Computed values

formula  space group  functional  formation energy [eV atom⁻¹]
Fe2Co5Pt5  C2/m  r2SCAN  -0.2
C4H9CaCl2N3O11  P-1  r²SCAN+rVV10  -0.6
SbTe2IO12  P-1  r²SCAN+rVV10  -0.9
Pb3TiO4  Pm  r²SCAN+U+rVV10  -1.9
GaB2As3  Imm2  PBEsol  0.0
Sr2ZnCoO4  Cmc21  r²SCAN+U  -2.2
LuZrZnCd  I4/mmm  MS-PBEl  -0.2
CaRh3C  Pm-3m  r2SCAN  -0.3